Simulation summary

crystal	symmetry	functional	result
triclinic CrCo2LiO4	No. 2	r2SCAN+U	density 5.41 g/cm³; energy above competing phases 36 meV/atom
cubic Co16Fe6Y7	No. 225	DFT-r2SCAN	density 7.20 g/cm³; cohesive energy 4.67 eV/atom; states at Fermi level 0.81 per eV per atom
trigonal ZnCuSeBr	No. 156	DFT-r2SCAN	density 5.24 g/cm³; energy above competing phases 85 meV/atom; cohesive energy 2.89 eV/atom
triclinic Mn6O7	No. 2	DFT-r2SCAN	density 5.18 g/cm³; energy above competing phases 61 meV/atom; cohesive energy 4.96 eV/atom
monoclinic VTiCs2F6	No. 12	r2SCAN+U	density 4.23 g/cm³; energy above competing phases 105 meV/atom
orthorhombic ZnPtGd	No. 62	DFT-PBE	density 11.46 g/cm³; energy above competing phases -64 meV/atom; cohesive energy 4.38 eV/atom; states at Fermi level 0.69 per eV per atom
orthorhombic Tc2ZrSi	No. 63	DFT-r2SCAN	density 8.38 g/cm³; energy above competing phases 84 meV/atom; cohesive energy 6.35 eV/atom; states at Fermi level 0.43 per eV per atom
monoclinic RbIClF	No. 11	r2SCAN+rVV10	density 3.66 g/cm³; cohesive energy 2.77 eV/atom